First-principles data

## Al2AsP in P-4m2
r2SCAN results
volume of the unit cell (8 atoms): 173.1 Å³